Calculated properties

Q: What does r2SCAN+D3(BJ) give for 2H delafossite CuGaO₂ (remark: doubtful: it includes the strain energy of another functional's geometry)?
A: The energy per atom referenced to the R3̄m structure is -0.05 meV atom⁻¹.